Q: What does r2SCAN+rVV10 give for Pb2HgO2I2 (C2/m)?
A: The hole mass 7° off the c-axis is 0.59 m_0, the hole effective mass along b is 0.79 m_0 and the m* of holes at 7° from the normal to (100) is 2.3 m_0.

Task: estimate the r2SCAN+rVV10 result for tetragonal FrLi<sub>2</sub>I<sub>3</sub> (P-4m2).
Answer: hole effective mass m<sub>h</sub>* in the (001) plane 2.9 m_0 and hole eff. mass (c direction) 12 m_0